DFT results

We ran HSE on a sulfur substitutional on oxygen (SO) in a-Sr20Ti20O60 (site average) (remark: this method missed its lab check; a learned potential made the glass; often inside a band) and found that its vertical level position in the gap measured from EV, charge change +1 to +2 is -0.15 eV and its E_CBM − ε_vert(+1→+2) is 4.96 eV.
We ran HSE on a lanthanum substitutional on germanium (LaGe) in a-Ge33.33O66.67 (site average) (remark: this method missed its lab check; a learned potential made the glass) and found that its vertical level position in the gap measured from EV, charge change 0 to -1 is 4.47 eV, its E_CBM − ε_vert(0→-1) is 0.77 eV, its vertical level position in the gap measured from EV, charge change -1 to 0 is 0.80 eV and its E_CBM − ε_vert(-1→0) is 4.43 eV.
When a nitrogen interstitial defect (N_i) in a-Ta28.57O71.43 (site average) is calculated with HSE (remark: this method missed its lab check; a learned potential made the glass), the vertical level position in the gap measured from EV, charge change +1 to 0 is 4.30 eV, the E_CBM − ε_vert(+1→0) is 0.59 eV, the vertical level position in the gap measured from EV, charge change 0 to +1 is 0.63 eV, the E_CBM − ε_vert(0→+1) is 4.26 eV, the vertical level position in the gap measured from EV, charge change 0 to -1 is 4.42 eV and the E_CBM − ε_vert(0→-1) is 0.47 eV.
We ran HSE on N vacancy in amorphous Si2N2O (mean over sites) (remark: this method missed its lab check in oxides; a learned potential made the glass; only 2 of 12 sites gave a value) and found that its vertical level position in the gap measured from EV, charge change +1 to +2 is -1.65 eV and its E_CBM − ε_vert(+1→+2) is 6.12 eV.
When a Se substitutional on In in amorphous InGaZnO4 (mean over sites) is calculated with HSE (remark: this method missed its lab check; a learned potential made the glass), the vertical level position in the gap measured from EV, charge change +2 to +1 is 1.67 eV, the E_CBM − ε_vert(+2→+1) is 1.01 eV, the vertical level position in the gap measured from EV, charge change 0 to +1 is 0.76 eV and the E_CBM − ε_vert(0→+1) is 1.93 eV.
We ran HSE on a silver substitutional on aluminum (AgAl) in a-Zr18.18Al18.18O63.64 (site average) (remark: this method missed its lab check; a learned potential made the glass) and found that its vertical level position in the gap measured from EV, charge change -1 to -2 is 3.76 eV, its E_CBM − ε_vert(-1→-2) is 1.51 eV, its vertical level position in the gap measured from EV, charge change -2 to -1 is 0.96 eV and its E_CBM − ε_vert(-2→-1) is 4.32 eV.
We ran HSE on a molybdenum substitutional on hafnium (MoHf) in a-La18.18Hf18.18O63.64 (site average) (remark: this method missed its lab check; a learned potential made the glass) and found that its vertical level position in the gap measured from EV, charge change +2 to +1 is 3.39 eV, its E_CBM − ε_vert(+2→+1) is 1.95 eV, its vertical level position in the gap measured from EV, charge change +1 to +2 is 1.22 eV, its E_CBM − ε_vert(+1→+2) is 4.11 eV, its vertical level position in the gap measured from EV, charge change +1 to 0 is 4.25 eV and its E_CBM − ε_vert(+1→0) is 1.08 eV.
We ran HSE on a gold substitutional on hafnium (AuHf) in a-Hf33.33O66.67 (site average) (remark: this method missed its lab check; a learned potential made the glass) and found that its vertical level position in the gap measured from EV, charge change 0 to -1 is 2.41 eV, its E_CBM − ε_vert(0→-1) is 3.22 eV, its vertical level position in the gap measured from EV, charge change -1 to -2 is 4.52 eV, its E_CBM − ε_vert(-1→-2) is 1.10 eV, its vertical level position in the gap measured from EV, charge change -2 to -1 is 1.50 eV and its E_CBM − ε_vert(-2→-1) is 4.12 eV.
When a gadolinium substitutional on aluminum (GdAl) in a-Al50N50 (site average) is calculated with HSE (remark: this method missed its lab check in oxides; a learned potential made the glass; only 3 of 6 sites gave a value), the vertical level position in the gap measured from EV, charge change +1 to 0 is 1.10 eV and the E_CBM − ε_vert(+1→0) is 2.42 eV.
When a copper interstitial defect (Cu_i) in a-Si36.36O45.45N18.18 (site average) is calculated with HSE (remark: this method missed its lab check in oxides; a learned potential made the glass; HSE06 spreads holes too much in silica), the vertical level position in the gap measured from EV, charge change +2 to +1 is 0.90 eV, the E_CBM − ε_vert(+2→+1) is 4.56 eV, the vertical level position in the gap measured from EV, charge change 0 to +1 is 1.43 eV, the E_CBM − ε_vert(0→+1) is 3.97 eV, the vertical level position in the gap measured from EV, charge change 0 to -1 is 4.97 eV and the E_CBM − ε_vert(0→-1) is 0.52 eV.
When an arsenic substitutional on aluminum (AsAl) in a-Al25Si12.5O62.5 (site average) is calculated with HSE (remark: this method missed its lab check; a learned potential made the glass; HSE06 spreads holes too much in silica; only 1 of 6 sites gave a value), the vertical level position in the gap measured from EV, charge change 0 to -1 is 6.49 eV and the E_CBM − ε_vert(0→-1) is -0.72 eV.
We ran HSE on interstitial N in amorphous MgAl2O4 (mean over sites) (remark: this method missed its lab check; a learned potential made the glass) and found that its vertical level position in the gap measured from EV, charge change -2 to -1 is 0.63 eV, its E_CBM − ε_vert(-2→-1) is 4.60 eV, its vertical level position in the gap measured from EV, charge change -3 to -2 is 1.50 eV and its E_CBM − ε_vert(-3→-2) is 3.67 eV.